First-principles data

## Mg7Si8O22(O2) (C2/m, No. 12)
r²SCAN results
Bader volume averaged over Mg sites: 4.8 Å³
Bader volume averaged over Si sites: 2.8 Å³
Bader volume averaged over O sites: 16.1 Å³

## MgCuHfO4 (Imma, No. 74)
MACE-MPA-0 (machine-learned potential) results
G_Hill: 52.70 GPa
Hill-averaged Young's modulus: 139.1 GPa
polycrystalline Poisson's ratio ν (Hill average): 0.320
polycrystalline longitudinal sound velocity: 5.463 km s⁻¹
shear sound speed (polycrystalline): 2.812 km s⁻¹
Debye temperature from elastic constants: 412.3 K

## FeBr3 (R-3, No. 148)
rVV10 results
remark: not the ground state
net magnetic moment μ: 1.2 μB/atom

## In2(SO4)3·5H2O (P-1)
r²SCAN+rVV10 shifted to the HSE06 gap results
long-wavelength refractive index: 1.56
high-frequency dielectric constant: 2.44
refractive index at 589 nm: 1.57
static electronic birefringence: 0.016
refractive-index anisotropy at 589 nm: 0.016
Abbe value: 76
observed: In2(SO4)3(H2O)5 (phase not stated): refractive index = 1.53 (at 589 nm, greatest principal value)

## MgCo2V2O8 (C2/m, No. 12)
r²SCAN+U results
F_vib including zero-point energy at 50 K: 73 meV per atom
F_vib including zero-point energy at 100 K: 72 meV per atom
F_vib including zero-point energy at 200 K: 65 meV per atom
F_vib including zero-point energy at 298 K: 50 meV per atom
F_vib including zero-point energy at 600 K: -28 meV per atom
F_vib including zero-point energy at 1000 K: -187 meV per atom

## K2PbNi(NO2)6 (Fm-3, No. 202)
r²SCAN+U results
electron effective mass mn* (density of states): 6.0 m₀
CB effective density of states at 300 K: 3.7e+20 cm⁻³
energy offset of the next same-spin conduction band: 0.00 eV
separation between Ec↑ and Ec↓: 0.08 eV
mh: 1.6 m₀
mh* (DOS): 2.6 m₀

## MnScF7 (P21, No. 4)
r²SCAN+U results
formation enthalpy: -3.3 eV per atom

## Mg3ZnO4 (Pm-3m, No. 221), F incorporated on the O sublattice (F_O), Wyckoff position 3d (0.5, 0, 0), growth conditions most favorable for the defect
r²SCAN with HSE06 band edges results
E_f(q = +1, EF = E_VBM): -1.64 eV
E_f(q = 0, EF = E_VBM): 2.54 eV

## Sr2Mg2Sb3 (C2/m, No. 12)
r²SCAN+rVV10 results
volume: 31 Å^3/atom

## BaPd (P63/mmc)
r²SCAN results
remark: metallic, and in good metals electrons carry most of the heat
Pugh's ratio B/G: 2.76
longitudinal elastic wave velocity (vl): 3.05 km s⁻¹
transverse wave speed cT: 1.51 km s⁻¹
vm: 1.69 km s⁻¹
TD: 160 K
minimum lattice thermal conductivity κ_min: 0.34 W/(m K)

## LaBi3S6 (P21/m, No. 11)
HSE06 results
calculated Eg^dir: 2.05 eV

## Mn3FeIr12 (P4/mmm, No. 123)
r²SCAN results
density of states at the Fermi energy: 0.89 per eV per atom

## monoclinic HfO2 (P21/c, No. 14), C–Y defect pair (C_O–Y_Hf)
r²SCAN results
remark: C_O–Y_Hf(+5) has rearranged away from the named sites; C_O–Y_Hf(+5) may not be converged
(+3/+5) thermodynamic transition level above the valence band edge: 1.46 eV

## LaAlGe (I41md, No. 109)
HSE06 with spin–orbit coupling results
intrinsic carrier conc. (T = 300 K): 7.1e+19 cm⁻³
intrinsic carrier conc. (T = 600 K): 1.4e+20 cm⁻³
intrinsic carrier conc. (T = 900 K): 2.6e+20 cm⁻³

## Ge15As34Se51 glass (at.%)
r²SCAN with HSE06's shift results
remark: a learned potential made the glass
refractive index at 1550 nm: 2.834

## Ba2GaSnAs (P21/m), (100) surface, ending in As over Ba
r²SCAN+rVV10 results
work function Φ: 2.9 eV